Computed values

compound  space group  theory  remark  result
B2 ScAl  Pm-3m, No. 221  rVV10  -  conventional cell volume 38.26 Å³; number of formula units Z 1
VCr3Se3S3  P1, No. 1  GAM  not the ground state  conventional cell volume (10 atoms) 200.8 Å³
Sc2InAlC  P4/mmm, No. 123  DFT-LDA  -  conventional cell volume 80.49 Å³; number of formula units Z 1; volume per atom 16.10 Å³
Sc2InN3  P-3m1, No. 164  DFT (PBEsol)  -  conventional cell volume (6 atoms) 69.57 Å³
2H-BaMnO3  P63/mmc, No. 194  MACE-MPA-0 (machine-learned potential)  not the ground state  conventional cell volume (Z = 2) 144.4 Å³
MgHg3S2O2  P3m1, No. 156  r2SCAN+D4  -  conventional cell volume 159.0 Å³; number of atoms in the cell 8; volume per atom 19.87 Å³
AuCu3-type LaSn3  -  r2SCAN meta-GGA  -  conventional cell volume 110.5 Å³; number of atoms in the cell 4
MoCo2B4  Immm, No. 71  DFT (PBE)  -  conventional cell volume (14 atoms) 115.5 Å³; volume per atom 8.247 Å³
Ir2Tl5  C2/c, No. 15  HSE12s  -  conventional cell volume (Z = 4) 648.4 Å³
rhombohedral AlF3  -  DFT-LDA  -  conventional cell volume (hexagonal axes, 24 atoms) 232.6 Å³
Zr3VCo2  Fmm2, No. 42  r2SCAN meta-GGA  -  conventional cell volume (24 atoms) 400.5 Å³
tetragonal perovskite SrZrO3  -  DFT (PBE)  -  conventional cell volume 283.7 Å³; number of atoms in the cell 20
HfVSi4  Amm2, No. 38  DFT (PBE)  -  conventional cell volume 177.4 Å³; number of atoms in the cell 12
calcite LuBO3  R-3c  r2SCAN meta-GGA  -  conventional cell volume (hexagonal axes, 30 atoms) 340.3 Å³
NaBaSF  P4/nmm  PET-MAD-S 1.6 (machine-learned potential)  -  conventional cell volume 180.8 Å³; number of atoms in the cell 8
Ag9Cu  P4/m, No. 83  DFT (PBEsol)  -  conventional cell volume (Z = 1) 161.4 Å³; volume per atom 16.14 Å³
Ca7MgV4O12  P3m1  HSE06 hybrid DFT  -  conventional cell volume (Z = 1) 286.3 Å³; volume per atom 11.93 Å³
lithiated spinel LiVO2  -  r2SCAN meta-GGA  -  conventional cell volume 556.2 Å³; number of atoms in the cell 64; volume per atom 8.690 Å³
rock-salt NbC  Fm-3m, No. 225  DFT (PBEsol)  -  conventional cell volume (Z = 4) 88.02 Å³; volume per atom 11.00 Å³
GdSn22SbO48  Cmm2, No. 35  r2SCAN meta-GGA  -  conventional cell volume 1758 Å³; number of formula units Z 2
Pd4Al3Si  R3, No. 146  DFT (PBE)  -  conventional cell volume (hexagonal axes, Z = 3) 349.8 Å³; volume per atom 14.57 Å³
Cs2AgPdI5  Amm2, No. 38  r2SCAN+rVV10  -  conventional cell volume 732.6 Å³; number of formula units Z 2; volume per atom 40.70 Å³
Ba4Mn2Nb2O11  C2/m  r2SCAN+U  -  conventional cell volume 558.2 Å³; number of atoms in the cell 38
Ag2SnSeSTe  Cc  r2SCANh  -  conventional cell volume 682.2 Å³; number of formula units Z 4; volume per atom 28.42 Å³
Sc2Ti2GeSi  P4mm, No. 99  r2SCAN meta-GGA  -  conventional cell volume (6 atoms) 110.4 Å³
ordered Sn0.25Si0.25Ge0.5  P3m1, No. 156  PET-OMAD-S (machine-learned potential)  -  conventional cell volume (4 atoms) 99.43 Å³
CaHfN2  R-3m  r2SCAN meta-GGA  -  conventional cell volume (hexagonal axes) 155.6 Å³; number of formula units Z 3; volume per atom 12.97 Å³
Ca4Pd4ZnAg  C2/m, No. 12  r2SCAN meta-GGA  -  conventional cell volume (20 atoms) 429.9 Å³
ordered CdS0.5Se0.5  P3m1, No. 156  PET-OMAD-S (machine-learned potential)  -  conventional cell volume 105.6 Å³; number of atoms in the cell 4
NiAs-type BaO  -  DFT (PBEsol)  -  conventional cell volume 79.44 Å³; number of formula units Z 2
Co4N  Pm-3m, No. 221  r2SCAN meta-GGA  -  conventional cell volume (5 atoms) 50.85 Å³; volume per atom 10.17 Å³
Ba2Pd(OH)6  P21/c, No. 14  r2SCAN meta-GGA  -  conventional cell volume 334.5 Å³; number of formula units Z 2